DFT results

MoSTe in R3m (+2% biaxial strain in the (0001) plane) was studied in TASK, where its calculated E_g equals 0.40 eV.
Within PBEsol, LaCo3Pd2 in Cmmm (uniaxial strain ε = -3% along [010]) is found to have a D(E) averaged from about 0.2 eV below to about 0.2 eV above E_F of 1.024 states/eV per atom, a spin polarization near the Fermi level of -65.74 %, a maximum atom-resolved spin moment of 1.559 Bohr magnetons, a strain energy of 7.710 meV per atom and a σ (uniaxial, tension positive) of -5.152 GPa.
A tungsten dopant on a tantalum site in Ag2Ta4O11 in R-3c (6b (0, 0, 0)) was studied in DD-RSH-CAM, where its (+1/0) donor level above the valence band equals 3.58 eV, its (+1/0) donor level below the conduction band equals 1.51 eV, its (0/-1) acceptor level above the valence band equals 3.88 eV, its (0/-1) acceptor level below the conduction band equals 1.22 eV, its (-1/-2) double acceptor level above the valence band equals 4.40 eV and its (-1/-2) double acceptor level below the conduction band equals 0.69 eV.
Within vdW-DF2, YPdGa2(010) surface in Cmcm (10.0 Å thick film) is found to have a D(E) averaged from about 0.2 eV below to about 0.2 eV above E_F of 0.529 states/eV per atom.
Within optB86b-vdW, CaC6 in P63/mmc is found to have a D(E) averaged from about 0.4 eV below to about 0.4 eV above E_F of 0.201 states/eV per atom.
Within HSE06, Tl2UGeTe4 in P2/m is found to have a calculated E_g of 0.96 eV.
Cs2CeCl4F2 in C2/m was studied in r²SCAN+rVV10 shifted to the HSE06 gap, where its direct absorption onset at α = 1 μm⁻¹ equals 3.59 eV, its calculated absorption onset energy minus bandgap equals 0.19 eV, its direct absorption onset at α = 10 μm⁻¹ equals 3.65 eV, its direct optical absorption coefficient α at λ = 589 nm equals 0.00 per μm and its ideal solar cell efficiency for a 0.5 μm thick absorber with direct absorption only equals 1.0 %.
Within r²SCAN+rVV10, Rb2Y2Se3S in P3m1 is found to have an effective hole mass parallel to the ab plane of 0.58 m₀.